Calculated properties

Within r²SCAN, tetragonal Ti<sub>3</sub>Au<sub>2</sub> in I4/mmm is found to have a hull distance of 66 meV/atom, a crystal binding energy relative to isolated atoms of 4.56 eV per atom, a total DOS at the Fermi energy of 0.48 per eV per atom, an unrenormalised electronic heat capacity coefficient of 5.65 mJ/(mol K²), a density of 10.38 g/cm3 and a DFT+SOC formation energy of -0.400 eV per atom. Within r²SCAN, tetragonal BaLa<sub>3</sub> in P4/mmm is found to have a hull distance of 64 meV/atom, a crystal binding energy relative to isolated atoms of 3.39 eV per atom, a total DOS at the Fermi energy of 1.03 per eV per atom, an unrenormalised electronic heat capacity coefficient of 9.72 mJ/(mol K²) and a density of 5.25 g/cm3. triclinic Ti<sub>5</sub>O<sub>9</sub> in P-1 was studied in r²SCAN, where its hull distance equals 0.0 meV/atom, its crystal binding energy relative to isolated atoms equals 6.78 eV per atom, its total DOS at the Fermi energy equals 0.23 per eV per atom, its unrenormalised electronic heat capacity coefficient equals 7.4 mJ/(mol K²) and its density equals 4.31 g/cm3. When it is measured, the cohesive energy is 6.5731 eV per atom (triclinic, 0 K) and the density is 4.31 g/cm³ (triclinic, X-ray density). orthorhombic LaRu in Pnma was studied in r²SCAN, where its hull distance equals 77 meV/atom, its crystal binding energy relative to isolated atoms equals 5.28 eV per atom, its total DOS at the Fermi energy equals 0.52 per eV per atom, its unrenormalised electronic heat capacity coefficient equals 2.44 mJ/(mol K²) and its density equals 7.77 g/cm3. Within r²SCAN, Ba2Sn3Ge in Pmm2 is found to have a hull distance of 103 meV/atom, a crystal binding energy relative to isolated atoms of 3.53 eV per atom, a total DOS at the Fermi energy of 0.44 per eV per atom, an unrenormalised electronic heat capacity coefficient of 6.18 mJ/(mol K²), a density of 5.64 g/cm3 and a DFT+SOC formation energy of -0.578 eV per atom. TbFe4P12 in Im-3, No. 204 was studied in r²SCAN, where its hull distance equals 24 meV/atom, its total DOS at the Fermi energy equals 0.37 per eV per atom, its unrenormalised electronic heat capacity coefficient equals 15.0 mJ/(mol K²) and its density equals 5.36 g/cm3. Within r²SCAN, orthorhombic Pd<sub>3</sub>Sn in Pmmn is found to have a hull distance of 18 meV/atom, a crystal binding energy relative to isolated atoms of 4.37 eV per atom, a total DOS at the Fermi energy of 0.36 per eV per atom, an unrenormalised electronic heat capacity coefficient of 3.44 mJ/(mol K²), a density of 11.37 g/cm3 and a DFT+SOC formation energy of -0.476 eV per atom. Ni3As2 in C2/m was studied in r²SCAN, where its hull distance equals 82 meV/atom, its crystal binding energy relative to isolated atoms equals 4.15 eV per atom, its total DOS at the Fermi energy equals 0.50 per eV per atom, its unrenormalised electronic heat capacity coefficient equals 5.85 mJ/(mol K²) and its density equals 8.32 g/cm3. When Ni3As2 (tetragonal) is measured, the density is 7.86 g/cm³ (273 K). tetragonal ScMnSi in P4/nmm was studied in r²SCAN, where its hull distance equals 33 meV/atom, its crystal binding energy relative to isolated atoms equals 4.62 eV per atom, its total DOS at the Fermi energy equals 0.69 per eV per atom, its unrenormalised electronic heat capacity coefficient equals 4.89 mJ/(mol K²) and its density equals 4.24 g/cm3. Experimentally, ScMnSi (Fe2P type, P-62m) has a density of 4.44 g/cm³ (X-ray density, X-ray diffraction). Ba2Mg6Ga3 in P-62m was studied in r²SCAN, where its hull distance equals 71 meV/atom, its crystal binding energy relative to isolated atoms equals 2.30 eV per atom, its total DOS at the Fermi energy equals 0.66 per eV per atom, its unrenormalised electronic heat capacity coefficient equals 17.2 mJ/(mol K²) and its density equals 3.44 g/cm3. monoclinic MnPd<sub>6</sub>Sb<sub>2</sub> in C2/m was studied in r²SCAN, where its hull distance equals 46 meV/atom, its crystal binding energy relative to isolated atoms equals 4.08 eV per atom, its total DOS at the Fermi energy equals 0.40 per eV per atom, its unrenormalised electronic heat capacity coefficient equals 8.55 mJ/(mol K²), its density equals 10.6 g/cm3 and its DFT+SOC formation energy equals -0.416 eV per atom. Within r²SCAN, cubic NaPdH<sub>3</sub> in Pm-3m is found to have a hull distance of 0.0 meV/atom, a crystal binding energy relative to isolated atoms of 2.74 eV per atom, a total DOS at the Fermi energy of 0.12 per eV per atom, an unrenormalised electronic heat capacity coefficient of 1.35 mJ/(mol K²) and a density of 4.80 g/cm3.